DFT results

Mo$_{2}$SbS$_{2}$ [P2$_{1}$/m] by r2SCAN meta-GGA → mean imaginary part of the interband dielectric function from 800 to 2500 nm 9.6
Mg2ZnN2 [I4/mmm] by r2SCAN meta-GGA → mean κ$_{lat}$ (T = 300 K) 17.87 W/m·K, phonon thermal conductivity perpendicular to the c-axis at 300 K 16.61 W/m·K, lattice thermal conductivity κ$_{L}$ along c at 300 K 20.38 W/m·K, isotropic average of the lattice thermal conductivity tensor at 300 K in the absence of isotopic disorder 19.05 W/m·K
π-phase Mg$_{3}$FeAl$_{9}$Si$_{5}$ by r2SCAN meta-GGA → one-dimensional rms displacement of Mg atoms at 0 K 0.064 Å, one-dimensional rms displacement of Fe atoms at 0 K 0.036 Å, one-dimensional rms displacement of Al atoms at 0 K 0.057 Å, one-dimensional rms displacement of Si atoms at 0 K 0.053 Å
Ce2Re2Si2C [C2/m] by r2SCAN meta-GGA → mean Bader basin volume V$_{Bader}$ of Ce 19.9 Å^3, mean Bader basin volume V$_{Bader}$ of Re 19.8 Å^3, mean Bader basin volume V$_{Bader}$ of Si 17.9 Å^3, mean Bader basin volume V$_{Bader}$ of C 12.3 Å^3
Sc$_{4}$Co$_{3}$In [P4/mmm] by r2SCAN meta-GGA → modulus of elasticity in shear 61.0 GPa, Young's modulus E 150 GPa, lateral contraction ratio ν 0.23, crystallographic density D$_{x}$ 5.64 g/cm^3, bulk modulus 90.8 GPa, universal elastic anisotropy (A$_{U}$) 0.14
BaMn$_{2}$Fe$_{4}$O$_{11}$ [Cc] by r2SCAN+U → E$_{f}$ -1.98 eV/atom
Ba2CuTeO6 [C2/m] by r2SCAN meta-GGA → E$_{f}$ -2.00 eV/atom
La$_{2}$Ag$_{6}$In [P$\bar{3}$m1] by r2SCAN meta-GGA → electric field gradient V$_{zz}$ at In 6.14 ×10²¹ V/m², In quadrupolar asymmetry parameter η$_{Q}$ 0.00, magnitude of C$_{Q}$(In) 115 MHz, maximum indium nuclear quadrupole resonance (NQR) frequency 19.1 MHz
CsCuMnSe$_{3}$ [P2$_{1}$/m] by r2SCAN+rVV10 → copper 3d density of states at the Fermi energy per eV per copper atom 0.30, manganese 3d density of states at the Fermi energy per eV per manganese atom 0.61, selenium 4p density of states at the Fermi energy per eV per selenium atom 0.63
NaHgBiF6 [P3] by DFT (PBEsol) → stiffness matrix element C13 65.35 GPa, stiffness matrix element C33 123.3 GPa, stiffness matrix element C44 27.54 GPa, Poisson's ratio (Voigt–Reuss–Hill average) 0.346, polycrystalline longitudinal sound velocity 3.938 km/s, transverse wave speed c$_{T}$ in a polycrystalline solid 1.909 km/s
CsCaP [P4/nmm], at 8 GPa by DFT-LDA (remark: doubtful) → orientationally averaged electronic relative permittivity ε$_{r}$,∞ 7.168, directionally averaged long-wavelength refractive index 2.677
ScTlSe$_{2}$O$_{8}$ [P$\bar{3}$m1] by r2SCAN meta-GGA → median optical transition energy E$_{med}$ 8.843 eV